Simulation summary

1. Rh₂P(110)/AlN(112̄0) interface: r2SCAN+rVV10 shortest distance across 2.13 Å, interface dipole 0.54 eV
2. WSi₂(110)/Na₃As(0001) interface: r2SCAN+rVV10 shortest distance across 2.51 Å, interface dipole 2.39 eV
3. I4/mmm HfH2(101) on I4/mmm Ba2ZrO4(001): r2SCAN+rVV10 shortest distance across 2.14 Å, interface dipole 3.42 eV
4. Li(110)/BeSe(110) interface: r2SCAN+rVV10 shortest distance across 2.47 Å, interface dipole -0.831 eV
5. Fm-3m Al(100) on Fm-3m RbF(100): r2SCAN+rVV10 shortest distance across 3.34 Å, interface dipole 1.20 eV
6. hexagonal YSi₂(112̄0)/SnSe(100) (Pnma) interface: r2SCAN+rVV10 shortest distance across 2.88 Å, interface dipole -0.0348 eV
7. SrTl(100)/AlN(101̄0) interface: r2SCAN+rVV10 shortest distance across 2.37 Å, interface dipole -0.06 eV
8. Pnma BaCl2(100) on Fd-3m Si(111): r2SCAN+rVV10 shortest distance across 2.24 Å